{"formula": "trigonal V2NiRb3O8", "sg": "P-3m1, trigonal", "xc": "PBE+U", "remark": "another spin order may be lower", "total spin moment per formula unit [μB]": 2.18}